Computed values

Crystal	Symmetry	Case	Theory	Remark	Result	experiment
tetragonal AgCuHgSiS4	I-4, no. 82	vacant copper site, growth conditions giving the lowest defect formation energy	r²SCAN with HSE06 band edges	-	formation energy ΔE_f with the Fermi level at the center of the bandgap 0.30 eV	-
orthorhombic strontium azide (Sr(N3)2)	Fddd, no. 70	-	HSE06	-	calculated min. direct gap 5.00 eV; crystallographic density D_x 2.67 g cm⁻³; ΔE vs. competing phases 103 meV/atom	density = 2.73 g/cm³
trigonal Zr9O2N4	P-3c1, no. 165	-	r2SCAN	-	ħω_ph at 50% of cumulative ρ(77 K) 20 meV	-
rhombohedral CaNbF6	R-3m, no. 166	-	r2SCAN	the magnetic order is undecided	largest atom-resolved magnetic moment 0.49 μB; J_s 0.08 T; energy of the lowest non-ferromagnetic order relative to the ferromagnetic state -1 meV per magnetic atom	-